First-principles data

When orthorhombic BiAg2AsS4 (space group Imma) is calculated with r²SCAN shifted to the HSE06 gap, the na(589 nm) is 5.24, the b-axis refractive index at 589 nm is 4.85 and the n (E ∥ c, λ = 589 nm) is 5.23.